Calculated properties

orthorhombic Tc4TaZr3C4 (space group Pma2) by r2SCAN meta-GGA → unit cell volume 316.8 Å³, number of formula units Z 2
NaAg4Sb2 (space group R-3m) by r2SCAN meta-GGA → volume of the conventional unit cell (hexagonal axes, 21 atoms) 479.8 Å³
cubic Mg2Si by MS2 → volume of the conventional unit cell (12 atoms) 251.5 Å³, volume per atom 20.96 Å³
monoclinic Y6PTe3Se2 (space group C2/m) by r2SCAN+rVV10 → unit cell volume 627.1 Å³, number of atoms in the cell 24
rhombohedral Cr2TaHfC4 (space group R-3m) by PET-OMat-S (machine-learned potential) → cell volume V (hexagonal axes, Z = 3) 248.0 Å³
tetragonal Cs2KTaO8 (space group I-42m) by r2SCAN meta-GGA → unit cell volume (24 atoms) 427.2 Å³, volume per atom 17.80 Å³
rhombohedral Ga4Co (space group R-3m) by r2SCAN meta-GGA → cell volume V (hexagonal axes, 15 atoms) 248.4 Å³
Ba3MgTe2S3 (space group Imm2) by r2SCAN+rVV10 → unit cell volume 579.4 Å³, number of formula units Z 2, volume per atom 32.19 Å³
tetragonal ZrCaO3 (space group P4/mbm) by HSE06 hybrid DFT → cell volume V 131.8 Å³, number of formula units Z 2
rhombohedral Sb2ScAlO6 (space group R3m) by Hartree-Fock → cell volume (hexagonal axes) 406.2 Å³, number of formula units Z 3
triclinic TaCd15O8Te8 (space group P1) by r2SCAN meta-GGA → volume of the unit cell (32 atoms) 777.6 Å³, volume per atom 24.30 Å³
MgCd3O4 (space group P-43m) by r2SCAN meta-GGA → volume of the conventional unit cell 120.4 Å³, number of atoms in the cell 8
triclinic AlB3O6 (space group P-1) by r2SCAN+rVV10 → cell volume V (40 atoms) 365.6 Å³
tetragonal LaOF by r2SCAN meta-GGA → unit cell volume 96.81 Å³, number of atoms in the cell 6
CaF2-type Ga2Pt by HSE06 hybrid DFT → unit-cell volume 210.2 Å³, number of atoms in the cell 12
Ca2PtRh3 (space group R-3m) by DFT (PBEsol) → volume of the unit cell (hexagonal axes) 314.3 Å³, number of formula units Z 3
cubic SnPdNi2 (space group Fm-3m) by DFT (PBE) → unit-cell volume (Z = 4) 228.0 Å³, volume per atom 14.25 Å³
tetragonal Al3Cu2Pt (space group P4/mmm) by PET-OMat-S (machine-learned potential) → cell volume V 83.20 Å³, number of formula units Z 1
hexagonal PtCo4Fe (space group P6/mmm) by r2SCAN meta-GGA → unit-cell volume 71.65 Å³, number of atoms in the cell 6, volume per atom 11.94 Å³
tetragonal Ca3BN3 (space group P4/mmm) by WC → unit cell volume (Z = 1) 100.2 Å³
trigonal TiTa2Ba3O9 (space group P-3m1) by DFT (PBEsol) → volume of the unit cell 198.6 Å³, number of atoms in the cell 15
orthorhombic CoMgDy (space group Cmcm) by r2SCAN meta-GGA → volume of the unit cell 260.0 Å³, number of atoms in the cell 12
monoclinic Sc2CuTe2F4 (space group C2/m) by r2SCAN+rVV10 → conventional cell volume 2890 Å³, number of formula units Z 16, volume per atom 20.07 Å³
tetragonal ordered Hf0.5Zr0.5Si (space group P4/mmm) by DFT (PBEsol) → unit cell volume 75.29 Å³, number of atoms in the cell 4
tetragonal Cu2SrO2 (space group I4_1/amd) by DFT (PBE) → cell volume V (20 atoms) 303.9 Å³, volume per atom 15.20 Å³
orthorhombic SnScAgSe4 (space group Imma) by r2SCAN+rVV10 → unit cell volume (Z = 4) 708.1 Å³
CuPt-ordered InGaSb2 (space group R3m) by DFT (PBEsol) → conventional cell volume (hexagonal axes) 379.3 Å³, number of formula units Z 3
monoclinic Co3IrRu2Ta2 (space group C2/m) by PET-OMat-S (machine-learned potential) → volume of the unit cell (Z = 2) 218.5 Å³, volume per atom 13.66 Å³
trigonal Na2Al2O7B2 (space group P-31c) by r2SCAN meta-GGA → volume of the conventional unit cell (Z = 2) 306.8 Å³
trigonal ZnHg2Te3 (space group P-3m1) by LAK → cell volume 174.8 Å³, number of formula units Z 1
trigonal GeBi3GaSe7 (space group P3m1) by r2SCAN+rVV10 → unit cell volume (Z = 1) 315.2 Å³, volume per atom 26.26 Å³
rhombohedral ordered Sn0.6Ge0.3Si0.1 (space group R3m) by MACE-MPA-0 (machine-learned potential) → cell volume (hexagonal axes, 30 atoms) 902.4 Å³